DFT results

1. ordered Ba$_{0.5}$Sr$_{0.5}$AgZn (P$\bar{3}$m1): PBEsol atomic volume 26.2 A^3/atom
2. KMgBO3 (P213), holes: r²SCAN+SOC (remark: The holes are so heavy that they may hop rather than move in bands, which the calculation assumes) maximum PF/τ at 300 K 16 ×10¹⁰ W/(m K² s), maximum PF/τ at 600 K 15 ×10¹⁰ W/(m K² s), maximum PF/τ at 900 K 14 ×10¹⁰ W/(m K² s)
3. Ti2SbTe2 (R-3m), sheet, 3 layers: r²SCAN+D3(BJ) DOS within ~0.2 eV of E$_{F}$ 0.598 states/eV per atom
4. TaNbMo2 (P4/mmm): r²SCAN intensity reflection coefficient at 450 nm 53 %, intensity reflection coefficient at 550 nm 52 %, intensity reflection coefficient at 633 nm 56 %, intensity reflection coefficient at 650 nm 58 %
5. TlBiCuCl$_{6}$ (C2): r²SCAN+U+rVV10 shortest Cu–Cl bond length 2.30 Å, shortest Bi–Cl bond length 2.62 Å, shortest Tl–Cl bond length 3.09 Å
6. Sc$_{4}$HfAl$_{5}$ (P4/mmm): r²SCAN principal EFG component V$_{zz}$ at the Hf site 11.5 ×10²¹ V/m², EFG asymmetry parameter η at the Hf site 0.00, Hf NQCC (absolute value) 939 MHz, max. NQR freq. (Hf) 201 MHz
7. MgAlCrS4 (Imma): r²SCAN E$_{form}$ -1.32 eV per atom
8. MgScZr$_{2}$ (Pmm2): LDA atomic volume 21.6 A^3/atom